We ran r2SCAN on LiTaO₂ (0001) [P6₃/mmc] and found that its E_surf is 1.1 J/m2.
We ran PBEsol on Li₃TaSe₂Te₂ [Cmm2] (+1.5% uniaxial strain along [010]) and found that its ε_s is 5.